1. NaCa4Ta3O12 (Im-3m): MACE-MPA-0 (machine-learned potential) volume of the conventional unit cell (40 atoms) 534.0 Å³
2. BaCoTaO5 (C2/c): PBEsol volume of the conventional unit cell 457.6 Å³, number of atoms in the cell 32
3. Li5Au2Ge2 (P-3m1): r²SCAN volume of the conventional unit cell (9 atoms) 136.6 Å³
4. La3H3I2ClBr3 (Cm): PET-OMat-S+D3(BJ) (machine-learned potential) volume of the conventional unit cell 631.0 Å³, number of formula units Z 2, volume per atom 26.29 Å³
5. Cu2HgSnSe2Te2 (P1): PET-OMAD-S (machine-learned potential) volume of the conventional unit cell (8 atoms) 213.8 Å³
6. LiAlO2 (Cm): r²SCAN volume of the conventional unit cell (Z = 8) 363.5 Å³, volume per atom 11.36 Å³
7. Ni3Pd (R-3m): EAM (force field) volume of the conventional unit cell (hexagonal axes, 12 atoms) 145.2 Å³
8. MgZrZn2 (Fm-3m): r²SCAN volume of the conventional unit cell 279.2 Å³, number of atoms in the cell 16, volume per atom 17.45 Å³